Simulation summary

With PET-MAD-S 1.6 (machine-learned potential), we obtain for Au₄AgSn₃ (Pmm2) a volume of the conventional unit cell (8 atoms) of 177.6 Å³.

With r2SCAN, we obtain for Li₂Dy₃O(BO₃)₃ (P1) a volume of the unit cell (Z = 1) of 207.5 Å³.

Calculations on YAg₃OIBr₃ (P4/nmm) with r2SCAN yield a unit-cell volume (Z = 2) of 436.7 Å³ and a volume per atom of 24.26 Å³.

With GFN1-xTB (tight binding), we obtain for Si₂C₃ (C2/m) a unit cell volume of 208.8 Å³ and a number of formula units Z of 4.

Calculations on ordered GeS₀.₂Se₀.₄Te₀.₄ (I4mm) with PBEsol yield a unit cell volume (20 atoms) of 464.9 Å³.

With r2SCAN, we obtain for Y4N2Te3 (Pnnm) a unit cell volume of 468.4 Å³, a number of formula units Z of 2 and a volume per atom of 26.02 Å³.

With r2SCAN, we obtain for NbVSb4 (Cm) a unit-cell volume of 263.2 Å³ and a number of formula units Z of 2.

With MACE-MPA-0 (machine-learned potential), we obtain for SrHfPb2O6 (F-43m) a unit-cell volume (40 atoms) of 595.5 Å³.

Calculations on HfTiB₄ (P6/mmm) with PBEsol yield a cell volume V of 54.37 Å³, a number of formula units Z of 1 and a volume per atom of 9.061 Å³.

Calculations on ZrNi₄As₂ (P4₂/mnm) with LDA yield a cell volume V (14 atoms) of 176.4 Å³.

Calculations on Hf₂TiSnO₈ (P2) with PBEsol yield a cell volume V of 138.8 Å³, a number of formula units Z of 1 and a volume per atom of 11.56 Å³.

Calculations on diamond-cubic Ge (Fd-3m) with PBE yield a unit cell volume (8 atoms) of 191.4 Å³.

Calculations on Ca₅MgNi₄ (C2/m) with r2SCAN yield a unit cell volume of 502.0 Å³ and a number of atoms in the cell of 20.

Calculations on CeVO₄ (I4₁/amd) with revPBE+D3 yield a volume of the conventional unit cell of 345.6 Å³, a number of atoms in the cell of 24 and a volume per atom of 14.40 Å³.

Calculations on RbKSn₂O₃ (R-3m) with PBEsol yield a unit-cell volume (hexagonal axes, Z = 3) of 462.2 Å³.

With r2SCAN, we obtain for Nb5Co (Cmmm) a volume of the unit cell (Z = 2) of 199.8 Å³.